{"formula": "NaCl-type TbSb", "xc": "DFT-HSE06", "intrinsic S at T = 300 K (DOS scattering model) [μV/K]": -1, "intrinsic S at T = 600 K (DOS scattering model) [μV/K]": -3, "intrinsic S at T = 900 K (DOS scattering model) [μV/K]": -4}
{"formula": "Ba2PdPt4Ge3", "sg": "P-4m2", "xc": "DFT-r2SCAN", "free-carrier plasma frequency [eV]": 3.94, "square root of the mean-square Fermi velocity [×10⁵ m/s]": 4.91, "ρ_0 × λ [×10⁻¹⁶ Ω m²]": 16.2, "minimum plasma energy ħω_p [eV]": 2.26, "ω_p,max [eV]": 4.55, "resistivity × MFP along the best axis [×10⁻¹⁶ Ω m²]": 12.4}
{"formula": "Gd3CmZr4O14", "sg": "R-3m", "xc": "r²SCAN shifted to the HSE06 gap", "photon energy at which the direct absorption coefficient reaches 1 μm⁻¹ [eV]": 4.81, "calculated absorption onset energy minus bandgap [eV]": 0.64, "photon energy at which the direct absorption coefficient reaches 10 μm⁻¹ [eV]": 5.94, "direct contribution to the absorption coefficient at 589 nm [per μm]": 0.00, "η_max of an ideal 0.5 μm thick solar cell (direct transitions only) [%]": 0.0}
{"formula": "PtPdNb", "sg": "Cmcm", "xc": "DFT-r2SCAN", "ε_1 at 633 nm": 5.3, "optical dielectric constant (imaginary part, 633 nm)": 21}